Calculated properties

We ran r²SCAN+rVV10 with HSE06 band edges on oxygen at the arsenic position in luzonite-type In$_{0.75}$Ga$_{0.25}$As in P$\bar{4}$3m, cubic (under the most favorable growth conditions for the defect) and found that its formation energy with Fermi level at valence band top (charge +1) is 1.47 eV, its formation energy with Fermi level at valence band top (charge 0) is 2.05 eV and its formation energy with Fermi level at valence band top (charge -1) is 2.97 eV. When a vacant gallium site in AgCuGa$_{2}$Se$_{4}$ in I$\bar{4}$, tetragonal (Wyckoff position 2d (0, 0.5, 0.75), growth conditions most favorable for the defect) is calculated with r²SCAN with HSE06 band edges (remark: further charges may be stable), the formation energy with Fermi level at valence band top (charge +1) is 2.30 eV, the formation energy with Fermi level at valence band top (charge -1) is 2.31 eV, the formation energy with Fermi level at valence band top (charge -2) is 2.68 eV and the formation energy with Fermi level at valence band top (charge -3) is 3.92 eV. We ran r²SCAN with HSE06 band edges on aluminum at the titanium position in Sr$_{5}$Ti$_{2}$N$_{6}$ in C2/c, monoclinic (under the most favorable growth conditions for the defect) and found that its formation energy with Fermi level at valence band top (charge +2) is 1.02 eV, its formation energy with Fermi level at valence band top (charge 0) is 1.10 eV and its formation energy with Fermi level at valence band top (charge -1) is 1.75 eV. We ran r²SCAN with HSE06 band edges on antisite selenium on the sulfur sublattice in ordered ZnSe$_{0.8}$S$_{0.2}$ in R3m, rhombohedral (under the most favorable growth conditions for the defect) (remark: Its formation energy is below zero at every Fermi level, so either the crystal takes up this defect in bulk, or a competing phase that would limit it isn't listed) and found that its formation energy with Fermi level at valence band top (charge 0) is -0.14 eV. When a vacant mercury site in Cu$_{2}$HgGeSe$_{2}$S$_{2}$ in C2, monoclinic (under the most favorable growth conditions for the defect) is calculated with r²SCAN with HSE06 band edges, the formation energy with Fermi level at valence band top (charge 0) is 1.91 eV, the formation energy with Fermi level at valence band top (charge -1) is 1.93 eV and the formation energy with Fermi level at valence band top (charge -2) is 2.02 eV. We ran r²SCAN with HSE06 band edges on a vacant oxygen site in MoTeO$_{6}$ in R$\bar{3}$, rhombohedral (atomic chemical potentials pinned by the products of host decomposition) (remark: further charges may be stable) and found that its formation energy with Fermi level at valence band top (charge +2) is -2.62 eV, its formation energy with Fermi level at valence band top (charge +1) is -0.44 eV and its formation energy with Fermi level at valence band top (charge 0) is 1.00 eV. When indium at the cadmium position in wurtzite CdSe in P6$_{3}$mc, hexagonal (under the most favorable growth conditions for the defect) is calculated with r²SCAN+rVV10 with HSE06 band edges (remark: further charges may be stable), the formation energy with Fermi level at valence band top (charge +1) is -1.23 eV and the formation energy with Fermi level at valence band top (charge 0) is 0.33 eV. We ran r²SCAN with HSE06 band edges on nitrogen at the sulfur position in KAg$_{5}$S$_{3}$ in P$\bar{6}$2c, hexagonal (6h site at (0.45, 0.22, 0.25), under the most favorable growth conditions for the defect) and found that its formation energy with Fermi level at valence band top (charge +1) is 4.26 eV, its formation energy with Fermi level at valence band top (charge 0) is 4.30 eV and its formation energy with Fermi level at valence band top (charge -1) is 5.26 eV. We ran r²SCAN+rVV10 with HSE06 band edges on antisite selenium on the sulfur sublattice in K$_{2}$ThSeS$_{2}$ in C2/m, monoclinic (under the most favorable growth conditions for the defect) and found that its formation energy with Fermi level at valence band top (charge 0) is 0.02 eV. We ran r²SCAN with HSE06 band edges on Si on Al's site in Cu2Al2Se3S in C2 (in the growth that favours it most) (remark: further charges may be stable) and found that its formation energy with Fermi level at valence band top (charge +1) is -0.31 eV, its formation energy with Fermi level at valence band top (charge 0) is 1.67 eV, its formation energy with Fermi level at valence band top (charge -1) is 3.50 eV, its formation energy with Fermi level at valence band top (charge -2) is 6.57 eV and its formation energy with Fermi level at valence band top (charge -3) is 9.14 eV. We ran r²SCAN with HSE06 band edges on a vacant fluorine site in Ba$_{2}$Mg$_{3}$F$_{10}$ in C2/m, monoclinic (4i site at (0.26, 0, 0.72), under the growth conditions most favorable for the defect) and found that its formation energy with Fermi level at valence band top (charge +1) is -6.18 eV, its formation energy with Fermi level at valence band top (charge 0) is 1.11 eV and its formation energy with Fermi level at valence band top (charge -1) is 9.48 eV. When a vacant nitrogen site in Li$_{4}$Ca$_{2}$MgSi$_{2}$N$_{6}$ in C2/m, monoclinic (Wyckoff position 8j (0.18, 0.14, 0.25), chemical potential limit giving the lowest defect formation energy) is calculated with r²SCAN with HSE06 band edges (remark: further charges may be stable), the formation energy with Fermi level at valence band top (charge +3) is -2.25 eV, the formation energy with Fermi level at valence band top (charge +2) is -1.80 eV, the formation energy with Fermi level at valence band top (charge +1) is -0.81 eV, the formation energy with Fermi level at valence band top (charge 0) is 2.82 eV, the formation energy with Fermi level at valence band top (charge -1) is 6.68 eV and the formation energy with Fermi level at valence band top (charge -2) is 10.87 eV. When interstitial H in ThNI in P4/nmm (in the growth that favours it most) is calculated with r²SCAN+rVV10 with HSE06 band edges, the formation energy with Fermi level at valence band top (charge +1) is -0.45 eV, the formation energy with Fermi level at valence band top (charge 0) is 2.70 eV and the formation energy with Fermi level at valence band top (charge -1) is 4.34 eV. We ran r²SCAN with HSE06 band edges on potassium at the barium position in BaAl(BO$_{3}$)F$_{2}$ in P$\bar{6}$2c, hexagonal (under the most favorable growth conditions for the defect) (remark: further charges may be stable) and found that its formation energy with Fermi level at valence band top (charge 0) is 1.94 eV and its formation energy with Fermi level at valence band top (charge -1) is 3.67 eV. When fluorine at the oxygen position in TeO$_{2}$ in C2/c, monoclinic (under the most favorable growth conditions for the defect) is calculated with r²SCAN+rVV10 with HSE06 band edges (remark: further charges may be stable), the formation energy with Fermi level at valence band top (charge +1) is -1.17 eV, the formation energy with Fermi level at valence band top (charge 0) is 1.40 eV and the formation energy with Fermi level at valence band top (charge -1) is 3.81 eV. When antisite sulfur on the antimony sublattice in enargite-type Cu$_{3}$SbS$_{4}$ (under the most favorable growth conditions for the defect) is calculated with r²SCAN with HSE06 band edges (remark: further charges may be stable), the formation energy with Fermi level at valence band top (charge -1) is 1.37 eV. When a lithium interstitial in CaO (under the most favorable growth conditions for the defect) is calculated with r²SCAN with HSE06 band edges, the formation energy with Fermi level at valence band top (charge +1) is -1.86 eV and the formation energy with Fermi level at valence band top (charge 0) is 3.41 eV. When B on Si's site in TiFeRuSi in F-43m (in the growth that favours it most) is calculated with r²SCAN with HSE06 band edges, the formation energy with Fermi level at valence band top (charge 0) is 2.94 eV and the formation energy with Fermi level at valence band top (charge -1) is 2.95 eV. We ran r²SCAN with HSE06 band edges on beryllium at the boron position in LaSiBO$_{5}$ stillwellite in P3$_{1}$, trigonal (under the most favorable growth conditions for the defect) and found that its formation energy with Fermi level at valence band top (charge +1) is 0.55 eV, its formation energy with Fermi level at valence band top (charge 0) is 0.96 eV and its formation energy with Fermi level at valence band top (charge -1) is 2.58 eV. When Ga vacancy in Ga3AlN4 in Cm (site 2a at 0.25 0 0.58, in the growth that favours it most) is calculated with r²SCAN with HSE06 band edges, the formation energy with Fermi level at valence band top (charge +3) is 5.18 eV, the formation energy with Fermi level at valence band top (charge +2) is 6.09 eV, the formation energy with Fermi level at valence band top (charge 0) is 7.10 eV, the formation energy with Fermi level at valence band top (charge -1) is 8.70 eV, the formation energy with Fermi level at valence band top (charge -2) is 10.77 eV and the formation energy with Fermi level at valence band top (charge -3) is 13.55 eV. When selenium at the bromine position in SrBiO$_{2}$Br in Cmcm, orthorhombic (under the most favorable growth conditions for the defect) is calculated with r²SCAN with HSE06 band edges, the formation energy with Fermi level at valence band top (charge +1) is 0.45 eV, the formation energy with Fermi level at valence band top (charge 0) is 0.98 eV and the formation energy with Fermi level at valence band top (charge -1) is 2.15 eV. When a native fluorine interstitial in L-Mg$_{2}$NF (under the most favorable growth conditions for the defect) is calculated with r²SCAN with HSE06 band edges, the formation energy with Fermi level at valence band top (charge -1) is 4.28 eV. When antimony at the tellurium position in Au$_{3}$NbTe$_{4}$ in P$\bar{4}$3m, cubic (under the most favorable growth conditions for the defect) is calculated with r²SCAN+rVV10 with HSE06 band edges, the formation energy with Fermi level at valence band top (charge 0) is 1.13 eV and the formation energy with Fermi level at valence band top (charge -1) is 1.25 eV. When magnesium at the lanthanum position in La$_{4}$N$_{2}$Se$_{3}$ in C2/c, monoclinic (Wyckoff site 8f, x = 0.16, y = 0.42, z = 0.57, optimal growth conditions for forming this defect) is calculated with r²SCAN+rVV10 with HSE06 band edges, the formation energy with Fermi level at valence band top (charge +3) is -0.44 eV, the formation energy with Fermi level at valence band top (charge +2) is 0.17 eV and the formation energy with Fermi level at valence band top (charge -1) is 2.70 eV. When strontium at the silver position in AgIn$_{3}$P$_{2}$Te$_{2}$ in P$\bar{4}$m2, tetragonal (under the most favorable growth conditions for the defect) is calculated with r²SCAN+rVV10 with HSE06 band edges, the formation energy with Fermi level at valence band top (charge +1) is 0.88 eV, the formation energy with Fermi level at valence band top (charge 0) is 1.59 eV and the formation energy with Fermi level at valence band top (charge -1) is 2.95 eV. When antisite mercury on the sulfur sublattice in cinnabar (HgS) (under the most favorable growth conditions for the defect) is calculated with r²SCAN+rVV10 with HSE06 band edges (remark: further charges may be stable), the formation energy with Fermi level at valence band top (charge -4) is 9.95 eV. When Cu on Be's site in Cu2BeSiSe4 in I-42m (in the growth that favours it most) is calculated with r²SCAN with HSE06 band edges, the formation energy with Fermi level at valence band top (charge 0) is 0.24 eV and the formation energy with Fermi level at valence band top (charge -1) is 0.37 eV. We ran r²SCAN with HSE06 band edges on antisite zinc on the sulfur sublattice in Dy$_{2}$ZnS$_{4}$ in Pnma, orthorhombic (defect on 8d at 0.17, 0.52, 0.25, under the growth conditions where it forms most easily) (remark: further charges may be stable) and found that its formation energy with Fermi level at valence band top (charge +4) is -4.03 eV, its formation energy with Fermi level at valence band top (charge +3) is -2.23 eV, its formation energy with Fermi level at valence band top (charge +2) is -1.55 eV, its formation energy with Fermi level at valence band top (charge +1) is 0.93 eV, its formation energy with Fermi level at valence band top (charge 0) is 3.31 eV and its formation energy with Fermi level at valence band top (charge -1) is 6.36 eV. We ran r²SCAN with HSE06 band edges on fluorine at the oxygen position in In$_{2}$O(PO$_{4}$) in P$\bar{1}$, triclinic (2i site at (0.26, 0.99, 0.04), under the growth conditions most favorable for the defect) and found that its formation energy with Fermi level at valence band top (charge +1) is -2.31 eV and its formation energy with Fermi level at valence band top (charge 0) is 0.98 eV. When interstitial Zn in anatase TiO2 in I41/amd (in the growth that favours it most) is calculated with r²SCAN with HSE06 band edges (remark: further charges may be stable), the formation energy with Fermi level at valence band top (charge +2) is -5.54 eV, the formation energy with Fermi level at valence band top (charge +1) is -1.91 eV and the formation energy with Fermi level at valence band top (charge 0) is 1.72 eV. When tin at the antimony position in ordered RbSbSe$_{1.5}$S$_{0.5}$ in P1, triclinic (1a position (0.73, 0.26, 0.47), optimal growth conditions for forming this defect) is calculated with r²SCAN+rVV10 with HSE06 band edges, the formation energy with Fermi level at valence band top (charge +1) is -0.24 eV, the formation energy with Fermi level at valence band top (charge 0) is 0.39 eV and the formation energy with Fermi level at valence band top (charge -1) is 1.43 eV. We ran r²SCAN+rVV10 with HSE06 band edges on a vacant selenium site in ordered Mg$_{0.2}$Hg$_{0.4}$Cd$_{0.4}$Se in I$\bar{4}$m2, tetragonal (2c position, (x, y, z) = (0, 0.5, 0.25), growth chemical potentials minimizing the defect's E$_{form}$) and found that its formation energy with Fermi level at valence band top (charge +2) is -0.22 eV, its formation energy with Fermi level at valence band top (charge 0) is 0.91 eV, its formation energy with Fermi level at valence band top (charge -1) is 2.42 eV and its formation energy with Fermi level at valence band top (charge -2) is 3.57 eV.